Computed values

Within PBEsol+SOC, IrSi<sub>2</sub> in No. 225 (cell parameters taken from CoSi<sub>2</sub>) is found to have a calculated electronic band gap of 0.00 eV.
Within HSE06 hybrid DFT, Hg<sub>4</sub>S<sub>3</sub>Se in No. 31 is found to have a calculated electronic band gap of 0.30 eV.
Within HSE06 hybrid DFT, Rb3Li2AuF9 in P-3m1 is found to have a calculated electronic band gap of 2.05 eV.
PrHo3S6 in P21/m, monoclinic was studied in HSE06 hybrid DFT (remark: 4f levels left out), where its calculated electronic band gap equals 1.79 eV.